Computed values

Compound & Symmetry & Case & Theory & Electronic specific-heat coefficient γ [mJ/(mol K²)] \\
\hline
PtV3B4 & Pmmm, no. 47 & biaxially strained by +1.5% in the (001) plane & PBEsol+DMFT & 21.200 \\
PtPd2CoTe6 & R-3, no. 148 & at 1 GPa & PBEsol+DMFT & 11.93 \\
SnFe3 & P63/mmc, no. 194 & ε = +1% along [1-100], all other strain components zero & PBEsol+DMFT & 150.40 \\
Co2Cr & Cmcm, no. 63 & - & PBEsol+DMFT & 10.629 \\